[hybrid DFT (HSE06)] Rb3Cr(O2)4 in I-42m, No. 121: theoretical minimum direct band gap = 3.95 eV
[r²SCAN+rVV10] HfTa2Te6 in C2/m, No. 12: magnetization = 0.030 T, spin polarization P at the Fermi energy = -2 %
[DFT (r2SCAN)] sodium cerate (Na2CeO3) in C2/m, No. 12: electron DOS effective mass = 17 m_0, effective density of states in the conduction band at room temperature = 1.8e+21 per cm³, ΔE to next CB = 0.05 eV, effective mass of holes = 3.6 m_0, hole density-of-states effective mass = 5.5 m_0, effective valence band density of states (300 K) = 3.2e+20 per cm³
[r²SCAN+rVV10] K2Na3TlBr6 in C2/m, No. 12: effective mass of holes at 11° to the c-axis = 0.74 m_0, mh at 11° to the (100) plane normal = 2.1 m_0, mh* (∥ b) = 4.0 m_0
[PET-MAD-S 1.6+D3(BJ) (machine-learned potential)] CsSiSe3 in P-1, No. 2: lowest optical-branch frequency at the BZ center (negative for an imaginary mode) = 37.88 cm⁻¹
[r²SCAN+rVV10 with HSE06 band edges] Pnma Sr2Si(001) deposited on Fm-3m BaO(100): VBO (film − the substrate) = 2.86 eV, CBO (film − the substrate) = 0.429 eV
[DD-RSH-CAM] Na2HfSi2O7 in P-1, No. 2, Na monovacancy, site 2i at 0.24 0.39 0.11 (remark: further charges may be stable): (0/1-) charge transition level above the VBM = 2.33 eV, (0/1-) charge transition level below the CBM = 6.46 eV
[r²SCAN+rVV10] Cm InGa3N4(010) [wurtzite (11-20)] on I-42m Cu2CdSnS4(001): interfacial work of separation = 1.13 J/m², shortest interfacial contact distance = 1.92 Å, dipole-induced potential shift at the interface = 0.38 eV